First-principles data

r2SCAN+U run on Zn2CoF6 (C2/c) finished: per-atom electron population of the occupied Zn(3d) states = 10, normalized first moment of the occupied Zn 3d projected density of states about the VBM = -4.10 eV, per-atom electron population of the occupied Co(3d) states = 7.1, normalized first moment of the occupied Co 3d projected density of states about the VBM = -2.04 eV, per-atom electron population of the occupied F(2p) states = 5.8, normalized first moment of the occupied F 2p projected density of states about the VBM = -3.74 eV
r2SCAN meta-GGA run on VBiAgO5 (C2/c) finished: per-atom electron population of the occupied V(3d) states = 3.0, occupied V 3d band center relative to the Fermi level = -4.35 eV, per-atom electron population of the occupied O(2p) states = 4.9, occupied O 2p band center relative to the Fermi level = -3.43 eV
r2SCAN meta-GGA run on InZnYb (P63/mmc) finished: per-atom electron population of the occupied Yb(5d) states = 2.1, occupied Yb 5d band center relative to the Fermi level = -2.99 eV, per-atom electron population of the occupied Yb(4f) states = 13.7, occupied Yb 4f band center relative to the Fermi level = -0.32 eV, per-atom electron population of the occupied Zn(3d) states = 9.9, occupied Zn 3d band center relative to the Fermi level = -7.45 eV
r2SCAN+rVV10 run on VBaTe3 (Cmc21) finished: per-atom electron population of the occupied Ba(5p) states = 6.0, occupied Ba 5p band center relative to the Fermi level = -13.97 eV, per-atom electron population of the occupied V(3d) states = 3.9, occupied V 3d band center relative to the Fermi level = -1.75 eV, per-atom electron population of the occupied Te(5s) states = 1.9, occupied Te 5s band center relative to the Fermi level = -10.97 eV